Task: estimate the r2SCAN+SOC result for hole carriers in YPS in Pnma (remark: The undoped crystal's own electrons and holes change the coefficient by 10 μV/K or more up to 10¹⁹ per cm³ at 600 K and up to 10²⁰ at 900 K, and the second set's often at heavier doping and lower temperature too. Those values, of which some even have their sign reversed, hang on the gap, and on giving electrons and holes the same relaxation time. r2SCAN usually makes a gap too narrow. HSE06 gives these bands a gap of 0.89 eV).
Answer: peak thermoelectric power factor per relaxation time at 300 K 11 ×10¹⁰ W/(m K² s), peak thermoelectric power factor per relaxation time at 600 K 24 ×10¹⁰ W/(m K² s) and peak thermoelectric power factor per relaxation time at 900 K 33 ×10¹⁰ W/(m K² s)

Q: What does HSE06+SOC give for electron carriers in BiPO4 in P2_1/m?
A: The peak thermoelectric power factor per relaxation time at 300 K is 24 ×10¹⁰ W/(m K² s), the peak thermoelectric power factor per relaxation time at 600 K is 42 ×10¹⁰ W/(m K² s) and the peak thermoelectric power factor per relaxation time at 900 K is 51 ×10¹⁰ W/(m K² s).

Q: What does HSE06+SOC give for hole carriers in Cu2ZrTe3 in C2/m?
A: The peak thermoelectric power factor per relaxation time at 300 K is 3.2 ×10¹⁰ W/(m K² s), the peak thermoelectric power factor per relaxation time at 600 K is 8.4 ×10¹⁰ W/(m K² s) and the peak thermoelectric power factor per relaxation time at 900 K is 16 ×10¹⁰ W/(m K² s).

Q: What does r2SCAN+SOC give for holes in RbAlF4 in P4/mbm (remark: The holes are so heavy that they may hop rather than move in bands, which the calculation assumes)?
A: The peak thermoelectric power factor per relaxation time at 300 K is 22 ×10¹⁰ W/(m K² s), the peak thermoelectric power factor per relaxation time at 600 K is 28 ×10¹⁰ W/(m K² s) and the peak thermoelectric power factor per relaxation time at 900 K is 30 ×10¹⁰ W/(m K² s).

Q: What does HSE06+SOC give for holes in LiNO3·3H2O in Cmcm (remark: The holes are so heavy that they may hop rather than move in bands, which the calculation assumes)?
A: The peak thermoelectric power factor per relaxation time at 300 K is 5.5 ×10¹⁰ W/(m K² s), the peak thermoelectric power factor per relaxation time at 600 K is 4.3 ×10¹⁰ W/(m K² s) and the peak thermoelectric power factor per relaxation time at 900 K is 3.6 ×10¹⁰ W/(m K² s).

Q: What does HSE06+SOC give for electron carriers in CaAg2Te2 in P-3m1?
A: The max. power factor/τ (Seebeck magnitude ≥ 100 μV/K, T = 900 K) is 7.7 ×10¹⁰ W/(m K² s).

Task: estimate the HSE06+SOC result for holes in Ag2CdSnTe3S in Cm.
Answer: peak thermoelectric power factor per relaxation time at 300 K 11 ×10¹⁰ W/(m K² s), peak thermoelectric power factor per relaxation time at 600 K 30 ×10¹⁰ W/(m K² s) and peak thermoelectric power factor per relaxation time at 900 K 47 ×10¹⁰ W/(m K² s)

Q: What does r2SCAN+SOC give for hole carriers in Bi2OS2 in Cmc2_1 (remark: The undoped crystal's own electrons and holes change the coefficient by 10 μV/K or more up to 10¹⁸ per cm³ at 900 K, and the second set's often at heavier doping and lower temperature too. Those values hang on the gap, and on giving electrons and holes the same relaxation time. r2SCAN usually makes a gap too narrow. HSE06 gives these bands a gap of 1.29 eV)?
A: The peak thermoelectric power factor per relaxation time at 300 K is 6.7 ×10¹⁰ W/(m K² s), the peak thermoelectric power factor per relaxation time at 600 K is 16 ×10¹⁰ W/(m K² s) and the peak thermoelectric power factor per relaxation time at 900 K is 25 ×10¹⁰ W/(m K² s).

Q: What does HSE06+SOC give for electron carriers in pyrochlore Ca2Nb2O7?
A: The peak thermoelectric power factor per relaxation time at 300 K is 6.1 ×10¹⁰ W/(m K² s), the peak thermoelectric power factor per relaxation time at 600 K is 17 ×10¹⁰ W/(m K² s) and the peak thermoelectric power factor per relaxation time at 900 K is 27 ×10¹⁰ W/(m K² s).

Q: What does HSE06+SOC give for electron carriers in melilite-type Sr2ZnGe2OS6?
A: The max. power factor/τ (Seebeck magnitude ≥ 100 μV/K, T = 300 K) is 2.2 ×10¹⁰ W/(m K² s) and the max. power factor/τ (Seebeck magnitude ≥ 100 μV/K, T = 600 K) is 11 ×10¹⁰ W/(m K² s).